Simulation summary

[HSE06 + SOC] AlxGa1−xSb (x = 0.625)/In0.25Al0.75As0.375Sb0.625 heterojunction on GaSb(001): conduction band discontinuity ΔE_c (positive if higher in In0.25Al0.75As0.375Sb0.625) = -0.144 eV, valence band discontinuity ΔE_v (positive if higher in Al0.625Ga0.375Sb) = 0.241 eV, calculated energy gap of Al0.625Ga0.375Sb = 1.302 eV, calculated energy gap of In0.25Al0.75As0.375Sb0.625 = 1.398 eV
[HSE06 + SOC] GaSb/In0.75Al0.0625Ga0.1875As heterojunction on GaSb(001): conduction band discontinuity ΔE_c (positive if higher in In0.75Al0.0625Ga0.1875As) = -0.806 eV, valence band discontinuity ΔE_v (positive if higher in GaSb) = 0.516 eV, calculated energy gap of GaSb = 0.589 eV, calculated energy gap of In0.75Al0.0625Ga0.1875As = 0.299 eV
[HSE06 + SOC] In0.5Ga0.5As0.5Sb0.5/In0.5Al0.5P0.3125Sb0.6875 heterojunction on GaSb(001): conduction band discontinuity ΔE_c (positive if higher in In0.5Al0.5P0.3125Sb0.6875) = 0.716 eV, valence band discontinuity ΔE_v (positive if higher in In0.5Ga0.5As0.5Sb0.5) = 0.092 eV, calculated energy gap of In0.5Ga0.5As0.5Sb0.5 = 0.335 eV, calculated energy gap of In0.5Al0.5P0.3125Sb0.6875 = 1.143 eV
[a dielectric-dependent hybrid + SOC] β-Ga2O3/β-AlGaO3 heterojunction on β-AlIn0.25Ga0.75O3(−201): conduction band discontinuity ΔE_c (positive if higher in β-AlGaO3) = 0.855 eV, calculated energy gap of β-Ga2O3 = 5.101 eV, calculated energy gap of β-AlGaO3 = 6.120 eV
[HSE06 + SOC] Al0.6875Ga0.3125P/Al0.375Ga0.625P on GaP(001): conduction band discontinuity ΔE_c (positive if higher in Al0.375Ga0.625P) = 0.194 eV, valence band discontinuity ΔE_v (positive if higher in Al0.6875Ga0.3125P) = -0.182 eV, calculated energy gap of Al0.6875Ga0.3125P = 2.20 eV, calculated energy gap of Al0.375Ga0.625P = 2.21 eV
[HSE06 + SOC] AlAs1−xSbx (x = 0.6875)/AlSb heterojunction on AlAs0.3125Sb0.6875(001): conduction band discontinuity ΔE_c (positive if higher in AlSb) = 0.042 eV, valence band discontinuity ΔE_v (positive if higher in AlAs0.3125Sb0.6875) = -0.245 eV, calculated energy gap of AlAs0.3125Sb0.6875 = 1.495 eV, calculated energy gap of AlSb = 1.293 eV
[HSE06 + SOC] AlAs1−xPx (x = 0.0625)/GaAs heterojunction on GaAs(110): conduction band discontinuity ΔE_c (positive if higher in GaAs) = -0.066 eV, valence band discontinuity ΔE_v (positive if higher in AlAs0.9375P0.0625) = -0.615 eV, calculated energy gap of AlAs0.9375P0.0625 = 1.986 eV, calculated energy gap of GaAs = 1.304 eV
[HSE06 + SOC] In0.625Al0.375As/In0.875Ga0.125As0.625P0.375 on AlAs0.4375Sb0.5625(001): conduction band discontinuity ΔE_c (positive if higher in In0.875Ga0.125As0.625P0.375) = -0.332 eV, valence band discontinuity ΔE_v (positive if higher in In0.625Al0.375As) = -0.057 eV, calculated energy gap of In0.625Al0.375As = 1.104 eV, calculated energy gap of In0.875Ga0.125As0.625P0.375 = 0.715 eV
[HSE06 + SOC] InxGa1−xAs (x = 0.5)/Al0.875Ga0.125As0.375Sb0.625 heterojunction on InP(001): conduction band discontinuity ΔE_c (positive if higher in Al0.875Ga0.125As0.375Sb0.625) = 0.906 eV, valence band discontinuity ΔE_v (positive if higher in In0.5Ga0.5As) = -0.151 eV, calculated energy gap of In0.5Ga0.5As = 0.652 eV, calculated energy gap of Al0.875Ga0.125As0.375Sb0.625 = 1.407 eV
[HSE06 + SOC] Si/Si0.78125Ge0.21875 on Si0.6875Ge0.3125(001): conduction band discontinuity ΔE_c (positive if higher in Si0.78125Ge0.21875) = 0.180 eV, valence band discontinuity ΔE_v (positive if higher in Si) = -0.111 eV, calculated energy gap of Si = 0.918 eV, calculated energy gap of Si0.78125Ge0.21875 = 0.987 eV
[HSE06 + SOC] Si1−xGex (x = 0.1875)/Si1−xGex (x = 0.21875) heterojunction on Si(001): conduction band discontinuity ΔE_c (positive if higher in Si0.78125Ge0.21875) = 0.00846 eV, valence band discontinuity ΔE_v (positive if higher in Si0.8125Ge0.1875) = -0.0330 eV, calculated energy gap of Si0.8125Ge0.1875 = 0.980 eV, calculated energy gap of Si0.78125Ge0.21875 = 0.956 eV
[HSE06 + SOC] AlP/AlxGa1−xAs (x = 0.6875) heterojunction on GaAs(001): conduction band discontinuity ΔE_c (positive if higher in Al0.6875Ga0.3125As) = 0.605 eV, valence band discontinuity ΔE_v (positive if higher in AlP) = -0.537 eV, calculated energy gap of AlP = 1.886 eV, calculated energy gap of Al0.6875Ga0.3125As = 1.954 eV
[HSE06 + SOC] InxAl1−xSb (x = 0.9375)/InAs1−xSbx (x = 0.875) heterojunction on InSb(001) (remark: a layer has next to no gap): conduction band discontinuity ΔE_c (positive if higher in InAs0.125Sb0.875) = -0.247 eV, valence band discontinuity ΔE_v (positive if higher in In0.9375Al0.0625Sb) = -0.009 eV, calculated energy gap of In0.9375Al0.0625Sb = 0.160 eV, calculated energy gap of InAs0.125Sb0.875 = -0.097 eV
[HSE06 + SOC] AlSb/Cd0.6875Mg0.3125Se0.875Te0.125 heterojunction on GaSb(110) (remark: this method failed a lab check: barrier for electrons): conduction band discontinuity ΔE_c (positive if higher in Cd0.6875Mg0.3125Se0.875Te0.125) = -0.999 eV
[a dielectric-dependent hybrid + SOC] β-(AlxGa1−x)2O3 (x = 0.125)/β-AlxIn1−xGaO3 (x = 0.5) heterojunction on β-Ga2O3(001): conduction band discontinuity ΔE_c (positive if higher in β-Al0.5In0.5GaO3) = -0.221 eV, calculated energy gap of β-Al0.25Ga1.75O3 = 5.231 eV, calculated energy gap of β-Al0.5In0.5GaO3 = 4.815 eV
[HSE06 + SOC] GaSb/In0.875Ga0.125As0.9375Sb0.0625 on GaSb(001): conduction band discontinuity ΔE_c (positive if higher in In0.875Ga0.125As0.9375Sb0.0625) = -0.882 eV, valence band discontinuity ΔE_v (positive if higher in GaSb) = 0.467 eV, calculated energy gap of GaSb = 0.589 eV, calculated energy gap of In0.875Ga0.125As0.9375Sb0.0625 = 0.175 eV
[HSE06 + SOC] InxGa1−xAs (x = 0.625)/In0.4375Al0.5625As0.75P0.25 heterojunction on InP(001): conduction band discontinuity ΔE_c (positive if higher in In0.4375Al0.5625As0.75P0.25) = 0.775 eV, valence band discontinuity ΔE_v (positive if higher in In0.625Ga0.375As) = 0.359 eV, calculated energy gap of In0.625Ga0.375As = 0.536 eV, calculated energy gap of In0.4375Al0.5625As0.75P0.25 = 1.67 eV
[HSE06 + SOC] AlAs0.1875P0.8125/Al0.375Ga0.625P on GaAs0.1875P0.8125(001): conduction band discontinuity ΔE_c (positive if higher in Al0.375Ga0.625P) = 0.320 eV, valence band discontinuity ΔE_v (positive if higher in AlAs0.1875P0.8125) = -0.249 eV, calculated energy gap of AlAs0.1875P0.8125 = 2.105 eV, calculated energy gap of Al0.375Ga0.625P = 2.176 eV
[a dielectric-dependent hybrid + SOC] β-AlIn0.5Ga0.5O3/β-Ga2O3 on β-Ga2O3(001): conduction band discontinuity ΔE_c (positive if higher in β-Ga2O3) = -0.167 eV, calculated energy gap of β-AlIn0.5Ga0.5O3 = 5.142 eV, calculated energy gap of β-Ga2O3 = 5.041 eV
[HSE06 + SOC] InAs/InxAl1−xAs (x = 0.5) heterojunction on InP(001): conduction band discontinuity ΔE_c (positive if higher in In0.5Al0.5As) = 0.694 eV, valence band discontinuity ΔE_v (positive if higher in InAs) = 0.417 eV, calculated energy gap of InAs = 0.319 eV, calculated energy gap of In0.5Al0.5As = 1.43 eV
[HSE06 + SOC] Hg0.6875Zn0.3125S0.75Se0.25/Hg0.25Cd0.6875Mg0.0625S heterojunction on InP(110): conduction band discontinuity ΔE_c (positive if higher in Hg0.25Cd0.6875Mg0.0625S) = 0.465 eV, valence band discontinuity ΔE_v (positive if higher in Hg0.6875Zn0.3125S0.75Se0.25) = 0.425 eV, calculated energy gap of Hg0.6875Zn0.3125S0.75Se0.25 = 0.802 eV, calculated energy gap of Hg0.25Cd0.6875Mg0.0625S = 1.692 eV
[HSE06 + SOC] MgS1−xTex (x = 0.625)/ZnxCd1−xTe (x = 0.8125) heterojunction on Zn0.9375Mg0.0625Te(110): conduction band discontinuity ΔE_c (positive if higher in Zn0.8125Cd0.1875Te) = -0.0284 eV, valence band discontinuity ΔE_v (positive if higher in MgS0.375Te0.625) = -0.947 eV, calculated energy gap of MgS0.375Te0.625 = 2.78 eV, calculated energy gap of Zn0.8125Cd0.1875Te = 1.80 eV
[HSE06 + SOC] GaSb/InxAl1−xSb (x = 0.125) heterojunction on InAs(001): conduction band discontinuity ΔE_c (positive if higher in In0.125Al0.875Sb) = 0.372 eV, valence band discontinuity ΔE_v (positive if higher in GaSb) = 0.333 eV, calculated energy gap of GaSb = 0.610 eV, calculated energy gap of In0.125Al0.875Sb = 1.315 eV
[HSE06 + SOC] ZnO/Mg0.125Zn0.875O on Al0.1875Ga0.8125N(10−10): conduction band discontinuity ΔE_c (positive if higher in Mg0.125Zn0.875O) = 0.150 eV, calculated energy gap of ZnO = 2.482 eV, calculated energy gap of Mg0.125Zn0.875O = 2.749 eV